Crystal, Symmetry, Functional, Total magnetic moment per formula unit [μB]
Sn2TeS, Pmn21, hybrid DFT (HSE06), 0.00
Lu2(CN2)3, R32, r2SCAN+D3, 0.00
Mn3CdO4, R-3m, hybrid DFT (HSE06), 0.00
Mn4RuIr2Ga, I-4m2, DFT (r2SCAN), 0.00